Formula & Symmetry & Theory & Result \\
\hline
VMo2Cr6 & C2/m & r2SCAN & magnetization M 0.00 μ_B/atom \\
LaAuOS & Cmme, No. 67 & r2SCAN & ΔE(VB1–VB2) 0.85 eV \\